1. LiNO3 (R-3c, no. 167): HSE06+D3 conventional cell volume (hexagonal axes, 30 atoms) 279.9 Å³
2. HfMoN2 (P63/mmc): hybrid DFT (HSE06) unit cell volume (8 atoms) 85.44 Å³